Calculations on Au vacancy in Au2(SeO3)2(SeO4) in Cmc21 (in equilibrium with the phases into which the crystal would decompose) with r²SCAN+rVV10 with HSE06 band edges yield a formation energy with Fermi level at valence band top (charge +1) of 1.83 eV and a formation energy with Fermi level at valence band top (charge -1) of 5.63 eV.
With r²SCAN+rVV10 with HSE06 band edges, we obtain for the V<sub>Na</sub> defect in orthorhombic potassium sodium tin phosphide K<sub>3</sub>Na<sub>2</sub>SnP<sub>3</sub> in Cmce (site 8d at 0.08 0 0, in the growth that favours it most) (remark: further charges may be stable) a formation energy with Fermi level at valence band top (charge 0) of 1.25 eV and a formation energy with Fermi level at valence band top (charge -1) of 1.85 eV.
Calculations on the V<sub>O</sub> defect in body-centered tetragonal NbO<sub>2</sub> in I4<sub>1</sub>/a (site 16f at 0.12 0.01 0.26, in the growth that favours it most) with r²SCAN with HSE06 band edges (remark: further charges may be stable; The perfect crystal gains by a distortion that a defect or a carrier set off in another calculation, so it is probably unstable at 0 K, and these numbers are for the undistorted form) yield a formation energy with Fermi level at valence band top (charge +2) of 0.65 eV, a formation energy with Fermi level at valence band top (charge +1) of 1.15 eV and a formation energy with Fermi level at valence band top (charge 0) of 2.02 eV.
Calculations on the Er<sub>Zn</sub> defect in cubic magnesium zinc selenide Mg<sub>3</sub>ZnSe<sub>4</sub> in P-43m (in the growth that favours it most) with r²SCAN+rVV10 with HSE06 band edges yield a formation energy with Fermi level at valence band top (charge +1) of -1.01 eV, a formation energy with Fermi level at valence band top (charge 0) of 2.19 eV and a formation energy with Fermi level at valence band top (charge -1) of 6.01 eV.
Calculations on the F<sub>i</sub> defect in tetragonal calcium zinc fluoride CaZnF<sub>4</sub> in I4<sub>1</sub>/a (in the growth that favours it most) with r²SCAN with HSE06 band edges (remark: further charges may be stable) yield a formation energy with Fermi level at valence band top (charge 0) of 0.70 eV and a formation energy with Fermi level at valence band top (charge -1) of 3.58 eV.
Calculations on the H<sub>i</sub> defect in cubic Hf<sub>3</sub>GeO<sub>8</sub> in P-43m (in the growth that favours it most) with r²SCAN with HSE06 band edges yield a formation energy with Fermi level at valence band top (charge +1) of -1.92 eV and a formation energy with Fermi level at valence band top (charge -1) of 6.53 eV.
With r²SCAN with HSE06 band edges, we obtain for interstitial O in SrCaO2 in I41/amd (in the growth that favours it most) a formation energy with Fermi level at valence band top (charge 0) of 1.68 eV, a formation energy with Fermi level at valence band top (charge -1) of 4.94 eV and a formation energy with Fermi level at valence band top (charge -2) of 7.94 eV.
With r²SCAN with HSE06 band edges, we obtain for the Li<sub>Sr</sub> defect in monoclinic MgSrP<sub>3</sub>O<sub>2</sub>N<sub>5</sub> in P2<sub>1</sub>/c (in the growth that favours it most) (remark: further charges may be stable) a formation energy with Fermi level at valence band top (charge 0) of 2.51 eV and a formation energy with Fermi level at valence band top (charge -1) of 3.56 eV.
With r²SCAN+rVV10 with HSE06 band edges, we obtain for La on Ba's site in Ba3In2P4 in C2/c (site 4e at 0 0.1 0.25, in the growth that favours it most) a formation energy with Fermi level at valence band top (charge +1) of -0.47 eV.
With r²SCAN+rVV10 with HSE06 band edges, we obtain for the V<sub>Se</sub> defect in monoclinic yttrium scandium indium selenide YSc<sub>2</sub>In<sub>3</sub>Se<sub>6</sub> in C2/m (site 4i at 0.28 0 0.8, in the growth that favours it most) (remark: further charges may be stable) a formation energy with Fermi level at valence band top (charge +2) of 2.55 eV, a formation energy with Fermi level at valence band top (charge +1) of 2.53 eV and a formation energy with Fermi level at valence band top (charge 0) of 2.59 eV.
Calculations on Ba vacancy in Ba2PtZrO6 in Fm-3m (in the growth that favours it most) with r²SCAN with HSE06 band edges (remark: further charges may be stable) yield a formation energy with Fermi level at valence band top (charge -1) of 4.09 eV and a formation energy with Fermi level at valence band top (charge -2) of 4.58 eV.
Calculations on the H<sub>i</sub> defect in monoclinic indium selenide In<sub>2</sub>Se<sub>3</sub> in Cc (in the growth that favours it most) with r²SCAN+rVV10 with HSE06 band edges (remark: further charges may be stable) yield a formation energy with Fermi level at valence band top (charge +1) of 0.06 eV and a formation energy with Fermi level at valence band top (charge -1) of 2.98 eV.
With r²SCAN with HSE06 band edges, we obtain for the C<sub>P</sub> defect in monoclinic CdSiAsP in Cc (in the growth that favours it most) a formation energy with Fermi level at valence band top (charge 0) of 2.78 eV and a formation energy with Fermi level at valence band top (charge -1) of 2.80 eV.
Calculations on the O<sub>N</sub> defect in orthorhombic InMg<sub>2</sub>SbN<sub>4</sub> in Pmn2<sub>1</sub> (site 2a at 0 0.68 0.63, in equilibrium with the phases into which the crystal would decompose) with r²SCAN with HSE06 band edges yield a formation energy with Fermi level at valence band top (charge 0) of 1.73 eV and a formation energy with Fermi level at valence band top (charge -1) of 4.67 eV.
With r²SCAN with HSE06 band edges, we obtain for the Sn<sub>Ga</sub> defect in rhombohedral gallium fluoride GaF<sub>3</sub> in R-3c (in the growth that favours it most) a formation energy with Fermi level at valence band top (charge +1) of -4.84 eV, a formation energy with Fermi level at valence band top (charge 0) of 1.61 eV and a formation energy with Fermi level at valence band top (charge -1) of 8.20 eV.
Calculations on the Sn<sub>W</sub> defect in 2H-WSe<sub>2</sub> (in the growth that favours it most) with r²SCAN+rVV10 with HSE06 band edges yield a formation energy with Fermi level at valence band top (charge +2) of 4.04 eV, a formation energy with Fermi level at valence band top (charge +1) of 3.56 eV, a formation energy with Fermi level at valence band top (charge 0) of 3.66 eV, a formation energy with Fermi level at valence band top (charge -1) of 4.21 eV and a formation energy with Fermi level at valence band top (charge -2) of 5.25 eV.